{"compound": "Al2TeS4", "space_group": "P4/mcc", "method": "DFT (r2SCAN)", "volume of the unit cell (14 atoms) [Å³]": 347.1}